- CaZn4Ge2 [P2/m]: r2SCAN elastic modulus c46 -0.6 GPa